At the r²SCAN+rVV10 level, Hf4S5 (space group P63/mmc) shows a magnetic moment of 0.00 μB per formula unit.